DFT results

Within DFT (r2SCAN), Mg₂PtGa₃ (space group P6₃/mmc, No. 194) is found to have a unit cell volume of 199.8 Å³, a number of formula units Z of 2 and a volume per atom of 16.65 Å³.
Within SevenNet-l3i5+D3(BJ) (machine-learned potential), BaAl₂HfO₆ (space group R3̄, No. 148) is found to have a unit cell volume (hexagonal axes) of 435.0 Å³, a number of atoms in the cell of 30 and a volume per atom of 14.50 Å³.
Within vdW-DF3-opt2, Ca2Na2SeTeF2 (space group P4mm) is found to have a unit cell volume (Z = 1) of 165.8 Å³ and a volume per atom of 20.72 Å³.
CdZn4Se5 (space group R3m) was studied in DFT-PBEsol, where its unit cell volume (hexagonal axes) equals 705.0 Å³, its number of atoms in the cell equals 30 and its volume per atom equals 23.50 Å³.
YScAl₄N₆ (space group Cm, No. 8) was studied in DFT-PBEsol, where its unit cell volume (24 atoms) equals 286.8 Å³ and its volume per atom equals 11.95 Å³.
Within DFT-PBEsol, Hg₄STe₃ (space group P3m1, No. 156) is found to have a unit cell volume (8 atoms) of 257.1 Å³ and a volume per atom of 32.14 Å³.
Within DFT-PBEsol, CaGa₂Si₂ (space group P3̄m1, No. 164) is found to have a unit cell volume of 102.1 Å³ and a number of atoms in the cell of 5.
Pd₂CoAu (space group P4/mmm, No. 123) was studied in hybrid DFT (HSE06), where its unit cell volume (Z = 1) equals 60.09 Å³ and its volume per atom equals 15.02 Å³.
Cr₅Ir₄ (space group I4/mmm, No. 139) was studied in DFT (r2SCAN) (remark: doubtful: two programs disagree under PBEsol), where its unit cell volume (Z = 2) equals 230.3 Å³.
ZrCuGa (space group F-43m) was studied in r2SCANh, where its unit cell volume equals 210.7 Å³ and its number of formula units Z equals 4.
Within r2SCAN+rVV10, K₂Mg₃S₄ (space group P2/c, No. 13) is found to have a unit cell volume of 445.0 Å³ and a number of formula units Z of 2.
Within PET-MAD (a learned potential that was trained on r2SCAN), at its own relaxed structure and not DFT's, magnesium monoxide is found to have a unit cell volume of 74.24 Å³ and a number of formula units Z of 4.
Within SG4, ScNiC₂ (space group Amm2, No. 38) is found to have a unit cell volume (Z = 2) of 82.67 Å³ and a volume per atom of 10.33 Å³.
Sn₄C₃Ge (space group P3m1, No. 156) was studied in rev-vdW-DF2, where its unit cell volume equals 152.1 Å³ and its number of formula units Z equals 1.
beta-gallium monoselenide was studied in DFT (LDA), where its unit cell volume (Z = 4) equals 188.0 Å³.
Within r2SCAN+D3(BJ), Y₃LuB₄ (space group Cm, No. 8) is found to have a unit cell volume of 282.9 Å³, a number of atoms in the cell of 16 and a volume per atom of 17.68 Å³.